First-principles data

At the r²SCAN+rVV10 shifted to the HSE06 gap level, the sodium indium gallium bromide NaInGa2Br8 (P-3, trigonal) shows a direct absorption onset at α = 1 μm⁻¹ of 5.04 eV, a theoretical onset energy in excess of the band gap E_g of 0.22 eV, a direct absorption onset at α = 10 μm⁻¹ of 5.22 eV, an α_direct at λ = 589 nm of 0.00 per μm and an ideal PCE at 0.5 μm absorber thickness (direct transitions only) of 0.0 %.
At the r²SCAN+rVV10 shifted to the HSE06 gap level, C28H29ClCuN3O4 (P1) shows a direct absorption onset at α = 1 μm⁻¹ of 3.60 eV, a theoretical onset energy in excess of the band gap E_g of 0.01 eV, a direct absorption onset at α = 10 μm⁻¹ of 4.22 eV, an α_direct at λ = 589 nm of 0.00 per μm and an ideal PCE at 0.5 μm absorber thickness (direct transitions only) of 0.8 %.
According to r²SCAN shifted to the HSE06 gap, Rb2MgH3F (Immm, orthorhombic) has a direct absorption onset at α = 1 μm⁻¹ of 4.76 eV, a theoretical onset energy in excess of the band gap E_g of 0.34 eV, a direct absorption onset at α = 10 μm⁻¹ of 5.11 eV, an α_direct at λ = 589 nm of 0.00 per μm and an ideal PCE at 0.5 μm absorber thickness (direct transitions only) of 0.0 %.
According to r²SCAN+U shifted to the HSE06 gap, the lithium thallium cerium bromide Li2TlCeBr6 (R3, rhombohedral) has a direct absorption onset at α = 1 μm⁻¹ of 5.03 eV, a theoretical onset energy in excess of the band gap E_g of 0.65 eV, a direct absorption onset at α = 10 μm⁻¹ of 5.99 eV, an α_direct at λ = 589 nm of 0.00 per μm and an ideal PCE at 0.5 μm absorber thickness (direct transitions only) of 0.0 %.